formula & space group & case & theory & result \\
\hline
Ag$_{6}$Si$_{2}$O$_{7}$ & P2/c & uniaxial [010] strain of +3%, laterally clamped & GW (G0W0@PBEsol) & calculated E$_{gap}$ 1.11 eV \\
Cmcm MgTi2O5(110) on Fm-3m SrSe(100) & - & - & r²SCAN+rVV10 & W$_{sep}$ 0.622 J/m2; shortest nearest-neighbor distance across the interface 2.56 Å; interface dipole 0.237 eV \\
In$_{0.375}$Al$_{0.4375}$Ga$_{0.1875}$As$_{0.5625}$Sb$_{0.4375}$–InAs heterointerface, strained to InAs (110) & - & - & HSE06 + SOC & ΔE$_{c}$ (InAs relative to In$_{0.375}$Al$_{0.4375}$Ga$_{0.1875}$As$_{0.5625}$Sb$_{0.4375}$) -0.733 eV; ΔE$_{v}$ (In$_{0.375}$Al$_{0.4375}$Ga$_{0.1875}$As$_{0.5625}$Sb$_{0.4375}$ relative to InAs) 0.175 eV; calculated band gap E$_{g}$ of In$_{0.375}$Al$_{0.4375}$Ga$_{0.1875}$As$_{0.5625}$Sb$_{0.4375}$ 0.858 eV; calculated band gap E$_{g}$ of InAs 0.300 eV \\
CdAl4O7 & C2/c & at 300 K & r2SCAN & median heat-carrier MFP 49 nm; median group velocity v$_{g}$ of the heat carriers 3.2 km/s; median lifetime of heat-carrying phonons 14 ps \\